Simulation summary

* Sc6PtAs2 [P-62m]: DFT-r2SCAN ρ × λ (worst axis) 58.1 ×10⁻¹⁶ Ω m², degree of transport spin polarisation 43 %
* SrSc2Zn9 [R-3m]: DFT-r2SCAN ρ × λ (worst axis) 18.6 ×10⁻¹⁶ Ω m²
* BaMgSn [P4/nmm]: DFT-r2SCAN ρ × λ (worst axis) 376 ×10⁻¹⁶ Ω m²
* MgIr4Ga3 [P4/mmm]: DFT-r2SCAN ρ × λ (worst axis) 19.2 ×10⁻¹⁶ Ω m²
* Pd5TlSe [P4/mmm]: DFT-r2SCAN ρ × λ (worst axis) 20.5 ×10⁻¹⁶ Ω m²
* La3Mg2Ga [P-3m1]: DFT-r2SCAN ρ × λ (worst axis) 19.5 ×10⁻¹⁶ Ω m²
* ScMgRh4In2 [P4/mmm]: DFT-r2SCAN ρ × λ (worst axis) 24.0 ×10⁻¹⁶ Ω m²
* CaEu2Ag3Pb3 [P-6m2]: DFT-r2SCAN ρ × λ (worst axis) 61.4 ×10⁻¹⁶ Ω m²
* MgZrPd2Zn2 [P-3m1]: DFT-r2SCAN ρ × λ (worst axis) 12.4 ×10⁻¹⁶ Ω m²
* Sc2PdZn [P4/mmm]: DFT-r2SCAN ρ × λ (worst axis) 11.3 ×10⁻¹⁶ Ω m²
* Ca2Zn4GaGe3 [P-4m2]: DFT-r2SCAN ρ × λ (worst axis) 124 ×10⁻¹⁶ Ω m²
* NbNi6Ga [P4/mmm]: DFT-r2SCAN ρ × λ (worst axis) 40.2 ×10⁻¹⁶ Ω m²